Simulation summary

Task: estimate the Boltzmann equation in PET-OMat, on a structure that the potential relaxed and DFT didn't result for tetragonal perovskite PbVO3 (temperature: 300) (remark: without scattering by spins).
Answer: mean phonon thermal conductivity κ_ph at 300 K from the Peierls-Boltzmann equation with a learned interatomic potential 6.47 W/(m K), lattice thermal conductivity along the most conductive direction at 300 K from the Boltzmann transport equation with a machine-learned potential 8.02 W/(m K), lowest principal lattice thermal conductivity (LTC) at 300 K from a phonon BTE calculation with a machine learning potential (MLP) 3.39 W/(m K), max-to-min anisotropy ratio of the phonon thermal conductivity at 300 K from BTE calculations with a machine-learned force field 2.36, Tr(κ_L)/3 of the isotope-pure crystal at 300 K from the phonon Boltzmann equation with an ML interatomic potential 6.49 W/(m K) and phonon thermal conductivity along a at 300 K from the BTE with MLIP force constants 8.02 W/(m K)